Computed values

Formula; Space group; Theory; ΔHf [eV/atom]
I4K6O; R-3c; DFT (r2SCAN); -1.6
Cl6Na3V; C2; r2SCAN+U+rVV10; -1.8